formula & symmetry & theory & highest zone-centre line's slope with pressure [cm⁻¹ per GPa] & highest zone-centre line's Grüneisen parameter & highest Raman-active line's slope with pressure [cm⁻¹ per GPa] & least Grüneisen parameter of a zone-centre line above 50 cm⁻¹ & bulk modulus under hydrostatic pressure [GPa] & highest vibration at Γ, without the longitudinal shift [cm⁻¹] \\
\hline
AuIn2 & Fm-3m & r²SCAN & 4.61 & 2.54 & 3.54 & 2.01 & 65 & 119 \\